Computed values

Within HSE06, tetragonal CaMg₁₄NiO₁₆ in P4/mmm is found to have a theoretical band gap of 5.53 eV. Within r²SCAN, cubic TaRh₂Cu in Fm-3m is found to have a bulk modulus of 249 GPa. Within r²SCAN, SmVO4 in I41/a is found to have an electron density of states mass of 6.3 m_e, an effective density of conduction states at 300 K of 4e+20 per cm³, a distance to the next conduction band of 0.00 eV, a hole mass of 3.1 m_e, a hole density of states mass of 6.3 m_e and an effective density of valence states at 300 K of 4e+20 per cm³. rhombohedral CrHf₃Se₈ in R-3m (at 300 K) was studied in r2SCAN+rVV10 (remark: metallic, and in good metals electrons carry most of the heat; the lattice part leaves out scattering by electrons, so may be too high), where its lattice thermal conductivity within one 100 nm grain (a) equals 4.0 W/(m K), its lattice thermal conductivity within one 100 nm grain (b) equals 4.0 W/(m K) and its lattice thermal conductivity within one 100 nm grain (c) equals 0.81 W/(m K). Within r2SCAN+rVV10, cubic SrCaAuSb in F-43m is found to have a formation energy of -1.02 eV per atom. A complex of Cl at the O position and S at the O position in zinc(II) oxide was studied in r²SCAN, where its lowest energy found relative to the nearest pair (charge +1, 4.56 Å apart) equals -0.07 eV. Within HSE06, monoclinic Zr₄PSe₅ in C2/m (+0.8% biaxial strain in the (001) plane) is found to have a density of states within about 0.2 eV of the Fermi level of 0.236 states/eV per atom, an energy relative to the unstrained cell of 1.514 meV/atom and a mean in-plane stress, positive in tension of 1.286 GPa. monoclinic Ta₄MoSe₁₀ in Cm was studied in r2SCAN+rVV10, where its elastic constant (C44) equals 32.2 GPa, its elastic constant (C55) equals 49.7 GPa, its elastic constant (C66) equals 41.5 GPa, its elastic constant (C15) equals -31.9 GPa, its elastic constant (C25) equals -18.4 GPa and its elastic constant (C35) equals -30.4 GPa. tetragonal IrAgCu₂ in P4/mmm (at 10 GPa) was studied in PBEsol, where its lowest optical phonon at the zone centre (negative if imaginary) equals 102.4 cm⁻¹. Within r2SCAN+rVV10, AgPb2Br5 in C2/c is found to have a hole mass (along c) of 0.63 m_e and a hole mass (along b) of 0.74 m_e. monoclinic SrTiSi₂O₇ in C2 was studied in r²SCAN, where its electron density of states mass equals 16 m_e, its effective density of conduction states at 300 K equals 1.6e+21 per cm³, its distance to the next conduction band equals 0.21 eV, its hole mass equals 2.9 m_e, its hole density of states mass equals 3.2 m_e and its effective density of valence states at 300 K equals 1.5e+20 per cm³. Within r²SCAN, a neutral Au-site vacancy in tetragonal Sc₂Au₂Sn in P4/mbm (Au-rich) (remark: Another defect let the crystal relax to a form that is 11 meV per atom lower, so the crystal is unstable at 0 K, and these numbers are for the undistorted form) is found to have a unrelaxed formation energy of 1.67 eV and a change of net moment of 0.0 μB. Ca₁₅.₆B₁₅.₂Si₁₀.₃O₅₈.₉ glass was studied in r2SCAN+rVV10 (remark: a learned potential made the glass), where its electronic dielectric constant equals 2.60 and its static dielectric constant equals 7.15. Within r²SCAN, tetragonal Sr₂Pd₄AuSb₃ in P-4m2 is found to have a mean Bader basin volume (Sr) of 19.3 Å³, a mean Bader basin volume (Pd) of 22.0 Å³, a mean Bader basin volume (Au) of 24.1 Å³ and a mean Bader basin volume (Sb) of 25.8 Å³. Within r²SCAN, Gd2S3-type Sc2O3 in Pnma is found to have an electron Frohlich coupling of 2.04, an electron polaron binding of 158 meV, an electron polaron mass of 1.3 m_e and a mean longitudinal polar phonon of 75 meV. Within r2SCAN+rVV10, chalcopyrite AgGaTe₂(103) on cubic BaO(100) is found to have a work of separation of 0.493 J/m², a shortest distance across of 2.11 Å and an interface dipole of 1.74 eV. Within r2SCAN+D3(BJ), tetragonal Na₂Lu₂SbCl₅ in I4/mmm (at 1 GPa) is found to have a theoretical band gap of 0.47 eV. C10H8I2N2Pt in C2/c (at 6 GPa) was studied in optB88-vdW, where its theoretical band gap equals 1.28 eV. Within r²SCAN, trigonal LaScCu₂Si₂ in P-3m1 is found to have an absorption of a small sphere in water (400 to 700 nm) of 16 μm²/μm³ and an absorption of a small sphere in water (700 to 1350 nm) of 6.3 μm²/μm³. orthorhombic AgInGeS₃ in Cmcm was studied in r²SCAN, where its electron mass (along a) equals 0.22 m_e, its electron mass (along c) equals 0.77 m_e and its electron mass (along b) equals 1.4 m_e. HfRe2 in P63/mmc was studied in r²SCAN, where its reflectance (450 nm) equals 54 %, its reflectance (550 nm) equals 63 %, its reflectance (633 nm) equals 66 % and its reflectance (650 nm) equals 65 %. The (105) surface of Cu2HgO4 in I41/amd (ending in O over HgO (out of HgO3), 2 Cu (out of 3 Cu) and HgO3, from the bulk band edges) was studied in r²SCAN, where its surface electron affinity equals 5.77 eV. orthorhombic Rb₂Na₂MgZn₃As₄ in Fmm2 was studied in HSE06, where its theoretical smallest direct gap equals 0.927 eV. Within r²SCAN, tetragonal Ca₄SnP in P4/mmm is found to have an electrons per atom (filled shells, Sn 5s) of 1.7, a band centre from the Fermi level (filled shells, Sn 5s) of -7.40 eV, an electrons per atom (filled shells, Sn 5p) of 4.6, a band centre from the Fermi level (filled shells, Sn 5p) of -1.79 eV, an electrons per atom (filled shells, P 3p) of 4.9 and a band centre from the Fermi level (filled shells, P 3p) of -3.19 eV.